Computed values

At the SCAN level, rock-salt SrO (Fm-3m) shows a volume of the unit cell (8 atoms) of 137.3 Å³ and a volume per atom of 17.16 Å³.
According to PET-OMAD-S (machine-learned potential), Ta3Mo5 (P4/mmm) has a volume of the unit cell of 128.7 Å³ and a number of atoms in the cell of 8.
According to r²SCAN, Zn3In2S6 (P3m1) has a volume of the unit cell (Z = 1) of 237.5 Å³.
At the GGA-PBEsol level, MgCd2ZnSe4 (P-42m) shows a volume of the unit cell of 209.2 Å³ and a number of formula units Z of 1.
At the r2SCAN+rVV10 level, CsBeBN2 (Fmmm) shows a volume of the unit cell of 588.8 Å³ and a number of atoms in the cell of 40.
According to MACE-MPA-0 (machine-learned potential), Ba2TiSnO6 (Fm-3m) has a volume of the unit cell (Z = 4) of 550.7 Å³ and a volume per atom of 13.77 Å³.
According to PET-MAD-S 1.6 (machine-learned potential), GaAlSb2 (Pmm2) has a volume of the unit cell of 350.7 Å³, a number of atoms in the cell of 12 and a volume per atom of 29.23 Å³.
According to GGA-PBEsol, Zn2Si2As3P (C2) has a volume of the unit cell (16 atoms) of 329.6 Å³.
According to r2SCAN+rVV10, Hg5TeS4 (P3m1) has a volume of the unit cell of 546.0 Å³ and a number of atoms in the cell of 20.
According to r²SCAN, LaFeRhSi2 (P4/nmm) has a volume of the unit cell of 173.7 Å³ and a number of atoms in the cell of 10.
At the r²SCAN level, AgCuCdSnSe2S2 (P1) shows a volume of the unit cell of 195.4 Å³ and a number of atoms in the cell of 8.
At the r²SCAN level, RbNdTc2O6 (R3) shows a volume of the unit cell (hexagonal axes, Z = 3) of 374.1 Å³.
According to r²SCAN, NaCuHfS3 (Cmcm) has a volume of the unit cell (Z = 4) of 463.2 Å³ and a volume per atom of 19.30 Å³.
At the GGA-PBEsol level, Lu2O2Te (P2_1/m) shows a volume of the unit cell of 187.0 Å³, a number of atoms in the cell of 10 and a volume per atom of 18.70 Å³.
At the HSE06+D3 level, LaBiO2Se (Cmcm) shows a volume of the unit cell (Z = 4) of 368.2 Å³.
At the HSE12s level, Cu2GaAlS4 (I-42m) shows a volume of the unit cell of 300.0 Å³ and a number of formula units Z of 2.
According to DFT-LDA, Sc2N3 (P-3m1) (remark: doubtful: it relaxed to a cell whose proportions differ from the given one's by over 8%) has a volume of the unit cell of 54.74 Å³ and a number of formula units Z of 1.
According to HSE, Na2ZnGeO4 (Pc) has a volume of the unit cell of 214.2 Å³, a number of atoms in the cell of 16 and a volume per atom of 13.39 Å³.
According to r²SCAN, La2Ti4O11 (P63/m) has a volume of the unit cell (Z = 2) of 385.2 Å³.
According to PET-MAD-S 1.6 (machine-learned potential), Nb3Mo5 (C2/m) has a volume of the unit cell (16 atoms) of 264.6 Å³.
At the r2SCAN+rVV10 level, Ge8S3Se3Te2 (Cm) shows a volume of the unit cell of 776.5 Å³ and a number of formula units Z of 2.
At the MACE-MPA-0 (machine-learned potential) level, HfWSiGe (Pmmm) shows a volume of the unit cell of 65.66 Å³ and a number of atoms in the cell of 4.
At the r²SCAN level, MgCu2Ga (P4/mmm) shows a volume of the unit cell of 55.64 Å³, a number of formula units Z of 1 and a volume per atom of 13.91 Å³.
At the r²SCAN level, La2ScAlO6 (P21/c) shows a volume of the unit cell (Z = 2) of 241.8 Å³ and a volume per atom of 12.09 Å³.
At the r2SCAN+rVV10 level, BaAgScSe3 (Cmcm) shows a volume of the unit cell of 602.4 Å³, a number of atoms in the cell of 24 and a volume per atom of 25.10 Å³.
At the r²SCAN level, ScPdCuIn (F-43m) shows a volume of the unit cell (Z = 4) of 270.1 Å³ and a volume per atom of 16.88 Å³.
At the GFN1-xTB (tight binding) level, InAl3P4 (P-4m2) shows a volume of the unit cell of 181.7 Å³, a number of formula units Z of 1 and a volume per atom of 22.72 Å³.
At the GGA-PBE level, IrRh3 (Pm-3m) shows a volume of the unit cell of 56.80 Å³ and a number of formula units Z of 1.
At the GGA-PBEsol level, VWZn (P3m1) shows a volume of the unit cell (3 atoms) of 42.41 Å³.
At the MACE-MPA-0 (machine-learned potential) level, MgSc2SiN4 (I-42m) shows a volume of the unit cell of 203.2 Å³ and a number of formula units Z of 2.
According to GGA-PBEsol, Li2LaBiS4 (P2/m) has a volume of the unit cell of 171.9 Å³ and a number of formula units Z of 1.
According to DFT-LDA, GeSi3 (R3m) has a volume of the unit cell (hexagonal axes) of 240.8 Å³ and a number of atoms in the cell of 12.